Computed values

NaAlI4 (sodium aluminum iodide) (space group I-4, No. 82)
functional: DFT (PBEsol)
effective mass of electrons: 0.39 m_e